Computed values

orthorhombic Ba1 Pd1(010) slab (Cmcm, no. 63), terminated by Ba over Pd / DFT-r2SCAN / surface energy 0.3 J/m^2
orthorhombic Mo1 O2(001) slab (Pnma, no. 62) / DFT-r2SCAN / surface energy 1.6 J/m^2
tetragonal Ti2 W1(110) slab (I4/mmm, no. 139), 11.3 Å thick film / DFT-PBEsol / surface energy 2.3 J/m^2
RuSiAsP (Pnma), (011) surface / DFT-PBEsol / surface energy 1.4 J/m^2
hexagonal Cu1 Ge2 La2 Ni1(112̄0) slab (P6̄m2, no. 187), 8.3 Å thick film / DFT-PBEsol / surface energy 1.4 J/m^2
triclinic Ba8 F40 La1 Rh7(010) slab (P1̄, no. 2) / DFT-r2SCAN (remark: perhaps lowered by a distortion) / surface energy 0.5 J/m^2
TaRh2Zn (I4/mmm), (100) surface, 6.1 Å film / PET-MAD-S 1.6 (machine-learned potential) / surface energy 2.3 J/m^2
Na₂MgCrF₇ weberite(011) slab / r2SCAN+U (remark: may be polar) / surface energy 1.0 J/m^2
monoclinic Ca2 S5 Sc4 Si1(112̄) slab (P2/m, no. 10) / DFT-r2SCAN / surface energy 0.6 J/m^2
CaCrP2O7 (P-1), (101) surface, ending in half a plane of O over Cr / r2SCAN+U / surface energy 0.5 J/m^2
orthorhombic C1 Ga1 V3(011) slab (Cmcm, no. 63) / DFT-r2SCAN / surface energy 2.5 J/m^2
Cr3Si-type Nb₃Si(100) slab, terminated by a half layer of Nb over Nb₂Si / DFT-r2SCAN / surface energy 2.3 J/m^2